First-principles data

CaAg2RuF8 (space group P2/m) was studied in r2SCAN meta-GGA, where its antiferromagnetic transition temperature equals 7.0 K, its mean-field transition temperature TMF equals 10 K, its Weiss temperature θW equals -5.2 K, its magnon bandwidth equals 3.4 meV, its speed of the fastest magnons equals 1.9 km/s and its minimum spin-wave velocity equals 0.76 km/s.